Fr$_{3}$CsH$_{4}$O$_{4}$ [P1]
functional: HSE06
mean distance from Cs to its 11 nearest neighbours: 3.259 Å